NbPSe (No. 71) was studied in r2SCAN+rVV10, where its total magnetic moment equals 0.00 μB per formula unit.